MgZrPdHg [F-43m, cubic] was studied in DFT-PBEsol, where its unit cell volume equals 296.1 Å³ and its number of formula units Z equals 4.
Ni2CuAl3 [Pm, monoclinic] was studied in DFT-PBEsol, where its volume of the conventional unit cell equals 75.64 Å³ and its number of formula units Z equals 1.
Within DFT (r2SCAN), Mn2Ge [P63/mmc, hexagonal] is found to have a cell volume V (6 atoms) of 88.80 Å³.
Rb3NbO4 [P213, cubic] was studied in hybrid DFT (HSE06), where its unit cell volume equals 719.7 Å³ and its number of atoms in the cell equals 32.
Na2Sr2Hg [P4/mmm, tetragonal] was studied in DFT (r2SCAN), where its volume of the conventional unit cell equals 382.9 Å³ and its number of atoms in the cell equals 10.
Ca2ThS4 [Cmmm, orthorhombic] was studied in DFT (r2SCAN), where its cell volume V (14 atoms) equals 385.2 Å³.
Within TM, ThCr2Si2-type BaRh2As2 [I4/mmm, tetragonal] is found to have a conventional cell volume (10 atoms) of 208.2 Å³.
Within DFT (r2SCAN), Sm4Si2O7S3 [I41/amd, tetragonal] is found to have a unit cell volume of 1957 Å³ and a number of atoms in the cell of 128.
Ti2Fe2Rh2AlGa [P-4m2, tetragonal] was studied in DFT-PBEsol, where its volume of the conventional unit cell equals 102.5 Å³, its number of formula units Z equals 1 and its volume per atom equals 12.81 Å³.
Ba2ScTaO6 [Pmm2] was studied in DFT-PBEsol, where its volume of the conventional unit cell (Z = 1) equals 138.2 Å³.
Within DFT (r2SCAN), NaCoAs [P4/nmm, tetragonal] is found to have a volume of the conventional unit cell (6 atoms) of 104.6 Å³ and a volume per atom of 17.44 Å³.
BaRuI6 [P-1, triclinic] was studied in r2SCAN+rVV10, where its volume of the unit cell (Z = 2) equals 628.8 Å³.
AgMn2SbTe4 [I-42m, tetragonal] was studied in SevenNet-l3i5 (machine-learned potential) (remark: not the ground state), where its conventional cell volume equals 541.6 Å³ and its number of formula units Z equals 2.
La4CoSb2 [Cmmm, orthorhombic] was studied in vdW-DF-cx, where its unit cell volume equals 402.4 Å³ and its number of formula units Z equals 2.
Within rev-vdW-DF2, CaC2-type LuC2 is found to have a cell volume (6 atoms) of 75.78 Å³.
Within DFT (LDA), ZrTiGe2 [Amm2] is found to have a unit cell volume of 133.1 Å³ and a number of atoms in the cell of 8.
YIrFeB2 [I-4m2, tetragonal] was studied in DFT-PBEsol, where its cell volume equals 128.6 Å³ and its number of atoms in the cell equals 10.
Rb4NaAgLi2Te4 [I-42m, tetragonal] was studied in hybrid DFT (HSE06), where its unit cell volume (24 atoms) equals 819.3 Å³.
PdInSn2 [P-3m1] was studied in TPSS, where its unit cell volume equals 96.84 Å³ and its number of formula units Z equals 1.
Ti4CoAg [P4/mmm, tetragonal] was studied in DFT (r2SCAN), where its volume of the unit cell (6 atoms) equals 94.56 Å³.
KSnH3 [R3m, rhombohedral] was studied in DFT (r2SCAN), where its unit cell volume (hexagonal axes) equals 311.7 Å³ and its number of formula units Z equals 3.
Within DFT (r2SCAN), Cd3HgS4 [Pmn21] is found to have a unit cell volume of 410.3 Å³ and a number of formula units Z of 2.
tetragonal BaTiO3 [P4mm, tetragonal] was studied in RPBE, where its unit cell volume (Z = 1) equals 69.76 Å³ and its volume per atom equals 13.95 Å³.
Within DFT-PBEsol, NpTe [Fm-3m] is found to have a volume of the unit cell (Z = 4) of 227.2 Å³.
Within PET-OMAD-S (machine-learned potential), La6InGe2 [P-62m, hexagonal] is found to have a conventional cell volume of 265.1 Å³ and a number of formula units Z of 1.
ScCo2Al [Pm-3m] was studied in HSE12s, where its cell volume (16 atoms) equals 205.9 Å³.
Within DFT-PBEsol, La2BiAlO6 [P4/mmm, tetragonal] is found to have a conventional cell volume of 137.6 Å³ and a number of formula units Z of 1.
ordered Ta0.5Nb0.5C [P4/mmm, tetragonal] was studied in PET-OMAD-S (machine-learned potential), where its unit cell volume (4 atoms) equals 43.93 Å³ and its volume per atom equals 10.98 Å³.
ordered NbS1.75Se0.25 [Cm, monoclinic] was studied in r2SCAN+D3(BJ), where its unit cell volume equals 478.6 Å³, its number of atoms in the cell equals 24 and its volume per atom equals 19.94 Å³.
Sr3ZnO4 [Pm-3m, cubic] was studied in MACE-MPA-0+D3(BJ) (machine-learned potential), where its cell volume V equals 125.0 Å³ and its number of atoms in the cell equals 8.
Within DFT (LDA), zinc-blende GaN [F-43m] is found to have a volume of the conventional unit cell (Z = 4) of 89.28 Å³.
Within DFT (r2SCAN), HfAuZn4 [P6/mmm, hexagonal] is found to have a conventional cell volume (6 atoms) of 94.56 Å³.